Calculated properties

r2SCAN meta-GGA predicts that Zn17Ce2 (R-3m) has a conventional cell volume (hexagonal axes, 57 atoms) of 912.0 Å³ and a volume per atom of 16.00 Å³.
DFT (PBEsol) gives bismuth arsenide (R3m) a volume of the conventional unit cell (hexagonal axes) of 162.6 Å³ and a number of atoms in the cell of 6.
r2SCAN meta-GGA predicts that RuMg2Sc (Immm) has a cell volume V of 146.9 Å³ and a number of formula units Z of 2.
PET-OMat-S (machine-learned potential) predicts that TaNiF6 (Fm-3m) has a volume of the unit cell (32 atoms) of 571.3 Å³.
r²SCAN+rVV10 gives OsPS (P2_1/c) a unit cell volume of 181.0 Å³, a number of atoms in the cell of 12 and a volume per atom of 15.08 Å³.
r2SCAN meta-GGA gives BiSmBa (I4/mmm) a unit cell volume of 464.0 Å³ and a number of formula units Z of 4.
DFT-LDA gives α-gallia a cell volume V (hexagonal axes) of 287.1 Å³ and a number of atoms in the cell of 30.
DFT (PBEsol) predicts that AuNb3 (P4/nmm) has a cell volume (8 atoms) of 139.1 Å³ and a volume per atom of 17.39 Å³.
MACE-MPA-0 (machine-learned potential) gives MoHfN2 (P-3m1) a unit-cell volume (4 atoms) of 45.07 Å³.
r²SCAN+rVV10 predicts that ErSI (Pmmn) has a unit-cell volume of 198.1 Å³ and a number of formula units Z of 2.
PET-MAD-S 1.6 (machine-learned potential) gives KNaPo (P4/nmm) a cell volume of 220.1 Å³ and a number of atoms in the cell of 6.
r2SCAN meta-GGA gives Sn7Te (Fm-3m) a unit cell volume of 893.0 Å³ and a number of formula units Z of 4.
r²SCAN+D3(BJ)-ATM predicts that ZnRuSr2O6 (I4/m) has a unit cell volume of 242.6 Å³ and a number of formula units Z of 2.
r2SCAN meta-GGA predicts that Th2SiN2 (I4/mmm) has a cell volume V (Z = 2) of 210.6 Å³ and a volume per atom of 21.06 Å³.
HSE06 hybrid DFT predicts that calcite lutetium borate (R-3c) has a cell volume (hexagonal axes, Z = 6) of 343.3 Å³ and a volume per atom of 11.44 Å³.
HSE06 hybrid DFT gives VRu7 (Fm-3m) a unit cell volume of 423.3 Å³ and a number of formula units Z of 4.
DFT (PBEsol) predicts that L12 Pd3Sn (Pm-3m) has a volume of the conventional unit cell (4 atoms) of 62.80 Å³.
r2SCAN meta-GGA predicts that Ni2Ti (Fd-3m) has a unit cell volume (24 atoms) of 293.5 Å³.
r2SCAN meta-GGA gives AlGaCs2H4 (Pmma) a unit cell volume of 370.7 Å³ and a number of atoms in the cell of 16.
DFT (PBEsol) predicts that B4P2AsSb (Amm2) has a cell volume V (16 atoms) of 216.1 Å³.
DFT (PBEsol) gives silicon dioxide (C2) a unit cell volume (24 atoms) of 369.1 Å³ and a volume per atom of 15.38 Å³.
HSE06 hybrid DFT predicts that GaZn2Ag4 (Cmmm) has a unit-cell volume (Z = 2) of 246.8 Å³.
DFT (PBEsol) gives GaAuSr4 (P4/mmm) a unit cell volume of 211.0 Å³, a number of formula units Z of 1 and a volume per atom of 35.17 Å³.
DFT (PBE) gives Ga4PAs3 (Amm2) a unit cell volume of 367.9 Å³ and a number of formula units Z of 2.
r2SCAN meta-GGA predicts that hexagonal barium titanium oxide (P6_3/mmc) has a cell volume (30 atoms) of 396.3 Å³.
rVV10 predicts that C6H12N4O8Si (P-1) has a unit-cell volume (62 atoms) of 609.4 Å³.
r2SCAN meta-GGA predicts that In3Zr4C6 (P6_3/mmc) has a unit cell volume (Z = 2) of 375.7 Å³.
SevenNet-0 (machine-learned potential) predicts that In2NP (P3m1) has a unit-cell volume of 83.71 Å³ and a number of atoms in the cell of 4.
DFT (PBEsol) predicts that CaMgO2 (Pmmn) has a volume of the unit cell (8 atoms) of 92.18 Å³.
HSE06+D3 predicts that C15 Pt2Pr has a conventional cell volume of 447.8 Å³, a number of atoms in the cell of 24 and a volume per atom of 18.66 Å³.
r2SCAN meta-GGA gives MgSi2O5 (Pnna) a cell volume (32 atoms) of 460.2 Å³.
r2SCAN meta-GGA gives Al2RhNb (P4/mmm) a volume of the conventional unit cell of 59.67 Å³, a number of atoms in the cell of 4 and a volume per atom of 14.92 Å³.